Simulation summary

crystal  space group  case  theory  result
triclinic C₂H₁₀N₁₂O  P-1  -  r²SCAN+rVV10  energy above the convex hull 312 meV/atom; cohesive energy Ec 3.97 eV per atom; density 1.78 g/cm^3
CrSiTe3  R-3  at 600 K  r²SCAN+rVV10  median mean free path of heat-carrying phonons 50 nm; median group velocity of heat-carrying phonons 2.1 km s⁻¹; median heat-carrier lifetime 21 ps